[DFT-r2SCAN] cubic Laves phase DyMn2: cell volume V (Z = 8) = 477.4 Å³
[r2SCAN+rVV10] C14H22N2Sn in Cmcm, #63: cell volume = 1385 Å³, number of formula units Z = 4
[DFT-r2SCAN] Ti3Pb in P63/mmc, #194: unit cell volume = 147.2 Å³, number of formula units Z = 2
[DFT-r2SCAN] Ba2GaO4 in I4/mmm, #139: cell volume (Z = 2) = 213.9 Å³
[r2SCAN+rVV10] LiBa2CuN2 in P42/mnm: unit cell volume (Z = 2) = 236.6 Å³
[DFT-r2SCAN] La2Pt2Sn in P2/m: unit-cell volume (Z = 1) = 126.3 Å³
[DFT-r2SCAN] Na2BaPb in F-43m, #216: volume of the conventional unit cell (Z = 4) = 556.8 Å³
[PET-OMAD-S (machine-learned potential)] Al2Se3 (aluminum selenide) in I41md, #109: volume of the conventional unit cell = 545.9 Å³, number of atoms in the cell = 20
[r2SCAN+rVV10] LaRhO3 (lanthanum rhodate) in Pnma, #62: conventional cell volume (20 atoms) = 248.2 Å³
[DFT-r2SCAN] YCu in Pm-3m: volume of the conventional unit cell (Z = 1) = 41.56 Å³, volume per atom = 20.78 Å³
[DFT-PBEsol] Nb2Mo2Ge3Si5 in Amm2, #38: unit cell volume = 345.8 Å³, number of formula units Z = 2
[DFT-HSE06] BaZnGeO4 in P63: unit cell volume (42 atoms) = 672.0 Å³
[DFT-r2SCAN] Ca2La3GeAs2N in Cmcm, #63: cell volume = 889.6 Å³, number of atoms in the cell = 36
[MACE-MPA-0+D3(BJ) (machine-learned potential)] AuBiOSe in P4/nmm, #129: cell volume = 150.3 Å³, number of atoms in the cell = 8, volume per atom = 18.79 Å³
[r2SCAN+rVV10] Pb2HfSnO6 in R3, #146: cell volume V (hexagonal axes, 30 atoms) = 492.6 Å³
[DFT-r2SCAN] CsAsF4 (cesium tetrafluoroarsenate(III)) in C2, #5: unit cell volume (12 atoms) = 255.7 Å³